Simulation summary

Formula  Symmetry  Method  Largest magnitude of the magnetisation integrated over one O-centred atomic sphere [μB]  Largest magnitude of the magnetisation integrated over one Ir-centred atomic sphere [μB]
monoclinic IrO9Se3  Cc  HSE06  0.63  0.29